With RPA+ on HSE06's orbitals, we obtain for diffusion of the Cl<sub>O</sub>-V<sub>O</sub> complex in β-gallium sesquioxide (charge state +3) (remark: The guest and the vacancy have formal charges of one sign, so they may repel, and be kept together only by the definition; this method missed its lab check) a migration energy E<sub>m</sub> parallel to [0 1 0] of 1.95 eV.
With r²SCAN, we obtain for interstitial Hf diffusion in zincblende indium monophosphide (charge state +2) a migration barrier in all three dimensions of 1.31 eV.
Calculations on interstitial Mo diffusion in zincblende cadmium(II) telluride (charge state +1, unpaired electrons: 5) with HSE06 yield a migration barrier in all three dimensions of 0.24 eV.
With HSE06, we obtain for interstitial N diffusion in bixbyite scandium sesquioxide (charge state +3) a migration barrier in all three dimensions of 0.65 eV.
Calculations on interstitial P diffusion in β-trisilicon tetranitride (charge state -1) with r²SCAN (remark: this method missed its lab check) yield a migration energy E<sub>m</sub> parallel to [0 0 1] of 0.71 eV.
Calculations on diffusion of the Ni<sub>Zn</sub>-V<sub>Zn</sub> complex in zincblende zinc telluride (charge state -2, unpaired electrons: 2) with r²SCAN yield a migration barrier in all three dimensions of 1.22 eV and a highest solute-jump saddle-point energy E<sub>sp</sub> of 0.98 eV.
With RPA+ on HSE06's orbitals, we obtain for Ag migration by the interstitial mechanism in MoS2 (bulk 2H, charge +1) (remark: The program warned of gap_may_close; this method missed its lab check) a barrier height for (0 0 1) in-plane migration of 0.47 eV.
With RPA+ on r2SCAN's orbitals, we obtain for interstitial Ni diffusion in polar orthorhombic hafnium(IV) oxide (charge state +2, unpaired electrons: 2) (remark: this method missed its lab check) a migration energy E<sub>m</sub> parallel to [0 0 1] of 2.27 eV.
With RPA+ on r2SCAN's orbitals, we obtain for Sc migration by the vacancy mechanism in Al2O3 (corundum, on Al's site, paired with a vacancy of Al, charge -3) (remark: this method missed its lab check) a migration energy for three-dimensional diffusion of 2.64 eV.
With r²SCAN, we obtain for diffusion of the Ga<sub>Si</sub>-V<sub>Si</sub> complex in 4H-carborundum (charge state -2, unpaired electrons: 3) (remark: The lowest form has the vacancy as far from the guest as the definition allows, so they may repel, and be kept together only by the definition; At the lowest form or the saddle a carrier is only weakly bound, and spreads over much of the supercell; If the spin changes on the way, to 1 unpaired electrons, the barrier in r2SCAN could be as low as 3.64 eV; If the spin changes on the way, to 1 unpaired electrons, the barrier in HSE06 could be as low as 3.52 eV; this method missed its lab check) a barrier height for (0 0 1) in-plane migration of 3.78 eV.
Calculations on interstitial Sn diffusion in ordered zincblende In<sub>0.5</sub>Ga<sub>0.5</sub>As (charge state +2) with RPA+ on HSE06's orbitals (remark: In r2SCAN a form with the displaced host atom further from the guest, or the host further rearranged, lies up to 0.1 eV below the lowest compact form; The program warned of gap_may_close) yield a barrier height for (0 0 1) in-plane migration of 0.85 eV.
With r²SCAN, we obtain for interstitial Sb diffusion in rhombohedral lanthanum aluminium oxide (charge state +1) (remark: r2SCAN's barrier changed by -0.58 eV from the smaller supercell to the larger, so it may not be converged in the cell's size; The lowest form's or the saddle's largest moves, in the smaller cell and then in HSE06, add up to over 0.8 Å, so HSE06's value is less sure) a migration barrier in all three dimensions of 1.79 eV.
With r²SCAN, we obtain for interstitial Sn diffusion in rutile titanium(IV) oxide (charge state +4) an E<sub>mig</sub> along [1 0 0] of 1.55 eV, an upper bound on the migration barrier in the (0 0 1) plane of 1.72 eV and an upper limit on E<sub>mig</sub> for 3D diffusion of 1.91 eV.
With r2SCAN on a learned potential's paths, we obtain for interstitial F diffusion in α-aluminium trifluoride (ion charge: -1, path: the easiest) a migration energy of 0.14 eV.
Calculations on Hf migration by the interstitial mechanism in C (diamond-cubic, charge 0) with HSE06 (remark: In earlier runs, with the minimum in another orientation, r2SCAN's value in the smaller cell differed from the larger cell's by 0.27 eV) yield a migration energy for three-dimensional diffusion of 3.27 eV.
With RPA+ on HSE06's orbitals, we obtain for Au migration by the interstitial mechanism in GaSb (zinc-blende, charge +1) (remark: The program warned of gap_may_close) a migration energy for three-dimensional diffusion of 0.32 eV.